First-principles data

* Cu4Co3AlO8 (P2/m): r2SCAN+U bulk modulus 197 GPa
* ThTe2I2 (C2/m), T = 300 K: r2SCAN+rVV10 median free path (heat carriers) 26 nm, median speed (heat carriers) 1.2 km/s, median lifetime (heat carriers) 20 ps